Calculated properties

formula; symmetry; method; remark; result
Cd2HgSe3; Cc; optPBE-vdW; -; unit cell volume (Z = 4) 733.0 Å³
C16H28N2O2Zn; C2; BEEF-vdW; doubtful: the cell isn't fully relaxed; "unit cell volume 1847 Å³; number of atoms in the cell 196"
sodium indium tungstate; I-4; PET-MAD-S 1.6 (machine-learned potential); -; "unit cell volume 287.2 Å³; number of formula units Z 2; volume per atom 11.97 Å³"
chalcopyrite ZnSiP2; I-42d; r2SCAN+D3(BJ)-ATM; -; cell volume (16 atoms) 299.3 Å³
ScTiCN; P4/mmm; DFT-r2SCAN; -; "unit cell volume 43.04 Å³; number of atoms in the cell 4"
barium aluminum tantalate; R-3m; DFT-r2SCAN; -; "conventional cell volume (hexagonal axes, Z = 6) 804.6 Å³; volume per atom 13.41 Å³"
rubidium hexafluorotantalate; Cmcm; DFT-PBE; -; "conventional cell volume 987.8 Å³; number of formula units Z 4"
Cs2Te2; Pbam; r2SCAN+rVV10; -; "volume of the conventional unit cell 350.0 Å³; number of formula units Z 2"
Mg4HgO5; P63/mmc; r2SCAN+rVV10; -; "cell volume 212.4 Å³; number of atoms in the cell 20"
CoNiAlSi2; P3m1; DFT-r2SCAN; -; unit cell volume (5 atoms) 61.25 Å³
La2Se2S; Ibam; r2SCAN+rVV10; -; conventional cell volume (20 atoms) 580.4 Å³
InCuSc2O4; P-6m2; DFT (LDA); -; "unit cell volume 103.9 Å³; number of atoms in the cell 8"